Calculated properties

Q: What does HSE06 give for glassy strontium silicon scandium oxide (Sr0.49Si0.37Sc0.14O1.44) (remark: a learned potential made the glass)?
A: The computed Eg including tail states is 5.234 eV.

Task: estimate the HSE06 result for glassy SiAlTaON (18.9 at.% Si, 16.6 at.% Al, 3.1 at.% Ta, 42.9 at.% O and 18.4 at.% N) (remark: a learned potential made the glass).
Answer: computed Eg including tail states 4.073 eV